compound & symmetry & functional & result \\
\hline
In2AlN3 & Cmc21 & r2SCAN+rVV10 & unit cell volume (Z = 4) 325.4 Å³ \\
AuCd-type MoPt & - & HISS & unit cell volume 59.03 Å³; number of atoms in the cell 4 \\
LaBi2O4Br & P4/mmm & PBEsol & unit cell volume 144.4 Å³; number of atoms in the cell 8 \\
RbSrBi & P4/nmm, no. 129 & r2SCAN & unit cell volume 294.1 Å³; number of atoms in the cell 6 \\
FeB-type YPt & - & r2SCAN+rVV10 & unit cell volume 174.2 Å³; number of atoms in the cell 8; volume per atom 21.78 Å³ \\
TiTaC$_2$ & P4mm, no. 99 & PET-OMAD-S (machine-learned potential) & cell volume V 125.4 Å³; number of atoms in the cell 12 \\
K$_3$BiTe$_4$ & I$\bar{4}$3m, no. 217 & SCAN+rVV10 & cell volume 599.8 Å³; number of formula units Z 2 \\
ScMgIr$_2$ & Fm$\bar{3}$m, no. 225 & r2SCAN & conventional cell volume 250.6 Å³; number of formula units Z 4 \\
CsRb2I3 & P-3m1 & PBEsol0 & unit cell volume (6 atoms) 305.7 Å³; volume per atom 50.94 Å³ \\
NaNbO$_2$ & P6$_3$/mmc, no. 194 & PET-OMAD-S (machine-learned potential) & unit cell volume (8 atoms) 86.96 Å³ \\
Ta2W5Ru & P4/mmm & PBE & unit cell volume (8 atoms) 130.6 Å³; volume per atom 16.33 Å³ \\
Sr$_2$Cu$_3$O$_5$ & Immm, no. 71 & r2SCAN & volume of the unit cell 247.2 Å³; number of formula units Z 2 \\
Lu$_2$RuZn & Amm2, no. 38 & r2SCAN & unit cell volume 162.5 Å³; number of formula units Z 2; volume per atom 20.31 Å³ \\
KYO$_2$ & P6$_3$/mmc, no. 194 & PBEsol & volume of the conventional unit cell (Z = 2) 125.7 Å³ \\
HfSiGe$_2$O$_8$ & P2/m, no. 10 & PET-OMat-S (machine-learned potential) & unit cell volume 120.3 Å³; number of atoms in the cell 12; volume per atom 10.03 Å³ \\
WAs & I4$_1$md, no. 109 & LDA & cell volume 126.2 Å³; number of formula units Z 4 \\